Calculated properties

Compound & Space group & Functional & Cell volume (Z = 4) [Å³] & Volume per atom [Å³] \\
\hline
TiTaGe$_{2}$Si$_{2}$ & F222, #22 & r2SCAN & 362.0 & 15.08 \\